Simulation summary

formula	symmetry	method	remark	result
Er2AsBr2	P-3m1	r2SCAN+rVV10	4f moments left out	magnetic moment 0.00 μB/formula unit
YbGa3	P63/mmc	DFT-r2SCAN	-	magnetic moment per formula unit 0.00 μB
AgCuAsO4	I-4	DFT-HSE06	doubtful: it relaxed to a cell whose proportions differ from the given one's by over 8%; other calculations of this phase find no net moment	total spin moment 1.00 μB per formula unit
Ca3NdO4	R-3m	DFT-r2SCAN	4f moments left out	total magnetic moment 0.00 μB/formula unit